Simulation summary

r²SCAN+U predicts that Ba3CdPu2O9 (space group P321) has a Pu-projected spin moment magnitude from a calculation with spin-orbit coupling of 2.55 μB.
r2SCAN gives FePd3Pt4 (space group C2/m, monoclinic) a Fe-projected spin moment magnitude from a calculation with spin-orbit coupling of 3.48 μB, a Pd-projected spin moment magnitude from a calculation with spin-orbit coupling of 0.34 μB, a Pt-projected spin moment magnitude from a calculation with spin-orbit coupling of 0.32 μB and a total spin magnetic moment with spin-orbit coupling of 5.64 μB per formula unit.
r2SCAN gives Y7Co2Te2 (space group Imm2, orthorhombic) a Co-projected spin moment magnitude from a calculation with spin-orbit coupling of 1.38 μB.
r2SCAN gives Ca3PaNp2N6 (space group C2/m, monoclinic) a Np-projected spin moment magnitude from a calculation with spin-orbit coupling of 2.70 μB and a total spin magnetic moment with spin-orbit coupling of 6.71 μB per formula unit.
r2SCAN predicts that NbRu4Sn3 (space group I4/mmm) has a Ru-projected spin moment magnitude from a calculation with spin-orbit coupling of 0.25 μB and a total spin magnetic moment with spin-orbit coupling of 0.95 μB per formula unit.
r2SCAN gives CoIr (space group P-6m2) a Co-projected spin moment magnitude from a calculation with spin-orbit coupling of 2.13 μB, an Ir-projected spin moment magnitude from a calculation with spin-orbit coupling of 0.52 μB and a total spin magnetic moment with spin-orbit coupling of 2.51 μB per formula unit.
r²SCAN+U gives AgNiAuF6 (space group P-31c, trigonal) a Ni-projected spin moment magnitude from a calculation with spin-orbit coupling of 1.75 μB, an Au-projected spin moment magnitude from a calculation with spin-orbit coupling of 0.90 μB and a F-projected spin moment magnitude from a calculation with spin-orbit coupling of 0.15 μB.
r2SCAN predicts that Na3Pb2TcO6 (space group C2/m) has a Tc-projected spin moment magnitude from a calculation with spin-orbit coupling of 1.29 μB and a total spin magnetic moment with spin-orbit coupling of 1.98 μB per formula unit.
r²SCAN+rVV10 gives Na3CeNp2Se6 (space group C2/m) a Ce-projected spin moment magnitude from a calculation with spin-orbit coupling of 1.04 μB, a Np-projected spin moment magnitude from a calculation with spin-orbit coupling of 3.59 μB and a total spin magnetic moment with spin-orbit coupling of 8.75 μB per formula unit.
r²SCAN+U predicts that Na2TlMoF6 (space group P21/c, monoclinic) has a Mo-projected spin moment magnitude from a calculation with spin-orbit coupling of 1.72 μB and a total spin magnetic moment with spin-orbit coupling of 3.00 μB per formula unit.
r²SCAN+rVV10 gives Li2SrNpBr8 (space group P-1, triclinic) a Np-projected spin moment magnitude from a calculation with spin-orbit coupling of 2.81 μB and a total spin magnetic moment with spin-orbit coupling of 2.88 μB per formula unit.
r2SCAN predicts that BiScNpO6 (space group P-31c, trigonal) has a Np-projected spin moment magnitude from a calculation with spin-orbit coupling of 0.94 μB and a total spin magnetic moment with spin-orbit coupling of 0.94 μB per formula unit.